[r²SCAN] MgCuAs (Pnma): calculated derivative of the smallest direct bandgap with respect to ln V = -4.78 eV